Calculated properties

Compound & Symmetry & System & Theory & Result \\
\hline
silicon ditelluride (SiTe$_2$) & C2/c & temperature: 600, bands: hse06, carriers: holes, doping: 19 & AMSET without the carriers' screening of phonons (r2SCAN's bands fitted to HSE06's, without spin-orbit coupling) & thermoelectric power from AMSET for 10¹⁹ holes/cm³ at 600 K 433 μV K⁻¹; maximum p-type power factor at 600 K from AMSET 7.7 μW/(cm K²); AMSET best-axis power factor S²σ at optimal hole doping at 600 K 8.8 μW/(cm K²); ratio of the maximum p-type power factor along the best axis to the worst-axis power factor at the same carrier concentration (AMSET, 600 K) 1.6; ZT_max (p-type, T = 600 K, κ$_{ph}$ assumed) 0.40 \\
ordered CdSe$_{1.5}$S$_{0.5}$ & Pm & - & AMSET without the carriers' screening of phonons (r2SCAN's bands fitted to HSE06's, with spin-orbit coupling) & thermoelectric power from AMSET for 10¹⁹ holes/cm³ at 600 K 425 μV K⁻¹; inverse hole lifetime due to polar phonons in the impurity-free crystal at 600 K 204.3 per ps; Fröhlich scattering fraction for holes in the impurity-free crystal at 600 K 95 % \\
ordered In$_{0.5}$Al$_{0.5}$Sb & I$\bar{4}$2d & temperature: 600, bands: hse06, carriers: holes, doping: 19 & AMSET without the carriers' screening of phonons (r2SCAN's bands fitted to HSE06's, with spin-orbit coupling) & thermoelectric power from AMSET for 10¹⁹ holes/cm³ at 600 K 331 μV K⁻¹; maximum p-type power factor at 600 K from AMSET 30.6 μW/(cm K²); AMSET best-axis power factor S²σ at optimal hole doping at 600 K 31.1 μW/(cm K²); ratio of the maximum p-type power factor along the best axis to the worst-axis power factor at the same carrier concentration (AMSET, 600 K) 1.0; ZT_max (p-type, T = 600 K, κ$_{ph}$ assumed) 1.02 \\